First-principles data

1. CaYAgSe2S (space group Cmcm, No. 63): r²SCAN modulus of the sulfur nuclear quadrupole coupling e²Qq/h 6.29 MHz, max. NQR freq. (S) 3.26 MHz
2. K2TiSnCl8 (space group P2/m): r2SCAN+rVV10 modulus of the titanium nuclear quadrupole coupling e²Qq/h 3.28 MHz, max. NQR freq. (Ti) 0.691 MHz, principal component of the electric field gradient at the tin site -15.0 ×10²¹ V/m², asymmetry parameter η of the Sn EFG tensor 0.47
3. C14H18Co2N2O14 (space group P-1): r2SCAN+U+rVV10 modulus of the cobalt nuclear quadrupole coupling e²Qq/h 116 MHz, max. NQR freq. (Co) 23.4 MHz
4. Ba2CoInO5 (space group P21, No. 4): r2SCAN+U modulus of the indium nuclear quadrupole coupling e²Qq/h 142 MHz, max. NQR freq. (In) 23.5 MHz